Formula & Symmetry & Theory & Result \\
\hline
rhombohedral Cd$_{5}$Sn & R32, no. 155 & DFT (PBEsol) & unit cell volume (hexagonal axes) 394.2 Å³; number of formula units Z 3 \\
monoclinic Rb$_{2}$ZrClI$_{3}$Br$_{2}$ & Cm, no. 8 & DFT (LDA) & unit cell volume (Z = 2) 619.3 Å³ \\
rock-salt SnS & Fm-3m & DFT (LDA) & unit cell volume 184.1 Å³; number of atoms in the cell 8; volume per atom 23.01 Å³ \\
orthorhombic KCaI$_{3}$ & Cmcm, no. 63 & vdW-DF-cx & unit cell volume 783.8 Å³; number of formula units Z 4; volume per atom 39.19 Å³ \\
anatase TiO$_{2}$ & I4$_{1}$/amd, no. 141 & PET-MAD-S 1.6 (machine-learned potential) & unit cell volume 136.0 Å³; number of formula units Z 4 \\
In5AlN6 & P3m1 & DFT (r2SCAN) & unit cell volume 176.6 Å³; number of formula units Z 1; volume per atom 14.72 Å³ \\
hexagonal Ta$_{3}$Os$_{3}$Be$_{2}$Si & P$\bar{6}$2m, no. 189 & DFT (r2SCAN) & unit cell volume (Z = 1) 124.2 Å³ \\
BaH2 & Pnma & BEEF-vdW & unit cell volume 228.8 Å³; number of atoms in the cell 12 \\
orthorhombic GeSiO$_{4}$ & Cmmm, no. 65 & PET-OMAD-S+D3(BJ) (machine-learned potential) & unit cell volume (12 atoms) 102.1 Å³ \\
tetragonal SrLaCo$_{2}$N$_{2}$ & P4$_{2}$/nnm, no. 134 & DFT (r2SCAN) & unit cell volume (12 atoms) 198.7 Å³ \\
monoclinic InGa$_{2}$As$_{2}$Sb & Cm, no. 8 & hybrid DFT (HSE06) & unit cell volume (24 atoms) 643.8 Å³ \\
orthorhombic Sc$_{4}$HfN$_{5}$ & Immm, no. 71 & DFT (r2SCAN) & unit cell volume (20 atoms) 227.8 Å³ \\
cubic MnN & F$\bar{4}$3m, no. 216 & DFT (r2SCAN) & unit cell volume (8 atoms) 87.76 Å³ \\
cubic ZnMn$_{2}$Te$_{4}$ & Fd$\bar{3}$m, no. 227 & DFT (r2SCAN) & unit cell volume 1534 Å³; number of formula units Z 8 \\
trigonal W$_{4}$Se$_{5}$Te$_{3}$ & P3m1, no. 156 & PET-OMAD-S+D3(BJ) (machine-learned potential) & unit cell volume 243.7 Å³; number of atoms in the cell 12 \\
KLaCl4 & P4/mmm & LAK & unit cell volume 175.1 Å³; number of formula units Z 1 \\